[SevenNet-0 (machine-learned potential)] CuAl2Se3I (Cm), at 8 GPa: cell volume per atom = 22 Å³ per atom